compound; symmetry; system; method; remark; result
FrZnCmTe3; Cmcm; -; r²SCAN+rVV10; -; "field gradient Vzz (Fr) 9.53 ×10²¹ V/m²; field gradient's asymmetry (Fr) 0.48; field gradient Vzz (Zn) -3.00 ×10²¹ V/m²; field gradient's asymmetry (Zn) 0.41; quadrupole coupling size (Zn) 8.84 MHz; highest NQR line (Zn) 2.57 MHz"
trigonal Y2Pt6B; P-3m1, No. 164; -; r2SCAN; -; "field gradient Vzz (Y) -1.06 ×10²¹ V/m²; field gradient's asymmetry (Y) 0.00; field gradient Vzz (B) -0.48 ×10²¹ V/m²; field gradient's asymmetry (B) 0.00; quadrupole coupling size (B) 0.468 MHz; highest NQR line (B) 0.234 MHz"
triclinic ZnAlSiN3; P1, No. 1; Pb-on-Al substitution (Pb_Al), 1 of 6 replaced; PBEsol; doubtful: it relaxed to a cell whose proportions differ from the given one's by over 8%; "net spin moment of the cell 0.924 μB; largest spin moment on one atom 0.151 μB"
Y2Te5; Cmcm; -; r²SCAN+rVV10; -; "wavelength (dip in reflectance) 520 nm; reflectance (dip in reflectance) 24 %"
monoclinic Ca3Mg2Al4; C2/m, No. 12; -; r2SCAN; -; "reflectance (450 nm) 56 %; reflectance (550 nm) 59 %; reflectance (633 nm) 64 %; reflectance (650 nm) 65 %"
MgCoGa; I4mm; -; r2SCAN; -; volume 14.5 Å³ per atom
cubic PtGa; Pm-3m, No. 221; -; vdW-DF3-opt2; -; volume 15.0 Å³ per atom
monoclinic CaBiO3; C2/c, No. 15; -; r2SCAN; -; "gap slope with pressure 7.6 meV/GPa; calculated gap slope with log volume -0.92 eV; calculated least direct gap slope with log volume -1.36 eV; hydrostatic bulk modulus 120 GPa"
tetragonal MoPd3; I4/mmm, No. 139; -; r2SCAN; -; "states at the Fermi level per eV per atom of its element (Mo 4d) 1.64; states at the Fermi level per eV per atom of its element (Pd 4d) 0.25"
rhombohedral Cu9Cd3SnSb3Se13; R3, No. 146; -; HSE06; -; formation energy -0.38 eV per atom
cubic PtAgBi; F-43m, No. 216; -; r2SCAN; -; "electrons per atom (filled shells, Pt 5d) 9.2; band centre from the Fermi level (filled shells, Pt 5d) -3.03 eV; electrons per atom (filled shells, Ag 4d) 9.8; band centre from the Fermi level (filled shells, Ag 4d) -4.41 eV; electrons per atom (filled shells, Bi 6s) 1.9; band centre from the Fermi level (filled shells, Bi 6s) -11.06 eV"
tetragonal Zr4Hf3TiGe4; I-42m, No. 121; -; PET-MAD-S 1.6 (machine-learned potential); -; volume 19.7 Å³ per atom